DFT results

compound	space group	system	theory	remark	result
LuOH	R$\bar{3}$m	-	MACE-MPA-0 (machine-learned potential)	-	elastic constant C44 70.64 GPa; Poisson's ratio (Hill average) 0.258; longitudinal speed of sound in a polycrystal 4.645 km/s; transverse speed of sound in a polycrystal 2.652 km/s; elastic Debye temperature 389.4 K
PdGeBi	C2/m	(100) surface, 8.8 Å film	HSE06	doubtful: it includes the strain energy of another functional's geometry	surface energy 0.47 J/m2